Calculated properties

a-AlO (atomic ratio Al:O = 40:60), scandium substitutional on aluminum (Sc_Al), mean value for the sites sampled | DFT-HSE06 (remark: this method missed its lab check; a learned potential made the glass) | E_vert(-1→0) referenced to the valence band maximum: 3.96 eV | energy separation from the vertical -1 → 0 level up to the conduction band edge: 1.50 eV